According to rVV10, SnW4S3Se7 (space group P3m1, #156) has a lowest zone-center optical phonon frequency (negative if imaginary) of 12.74 cm⁻¹.
According to r2SCANh, tolbachite (CuCl2) has a formation energy from the elements of -0.81 eV/atom. In the lab, it shows a formation enthalpy of -220.1 kJ/mol, or -0.7604 eV/atom (298 K).
At the HSE06 level, CuRh3O6 (space group Cmmm) shows a computed VBM–CBM gap of 0.00 eV.
According to r²SCAN, P2Te3O11 (space group P21/c, #14) has a bulk elastic modulus of 37 GPa.
According to r2SCAN with HSE06 band edges, Gd on Na's site in NaLuS2 (space group R-3m) (remark: further charges may be stable; 4f levels left out) has a trap level Et − Ev (+2/0) of 2.99 eV and a trap depth Ec − Et (+2/0) of 0.29 eV.
At the r²SCAN level, a statistically disordered mixed crystal of Cr0.75Ti0.25B2 (space group P6/mmm, #191) shows a heat of mixing of 15.6 meV atom⁻¹, an alloy interaction parameter of 0.250 eV per shared site, a density of 5.03 g/cm³ and a relative volume of mixing ΔV_mix/V_Vegard of -0.1 %.
According to r2SCAN+rVV10, LaNi2 (111) [Fd-3m]/SrPd5 (10-10) [P6/mmm] has a shortest interatomic distance across the interface of 2.50 Å and a Φ(LaNi2) − Φ(SrPd5) of -2.04 eV.
According to r²SCAN, YAgSnS3 (space group Pnma) has an E_hull of 60 meV atom⁻¹, a cohesive energy Ec of 4.33 eV/atom, a density of 4.72 g/cm³ and an energy of formation including the spin-orbit interaction of -1.143 eV/atom.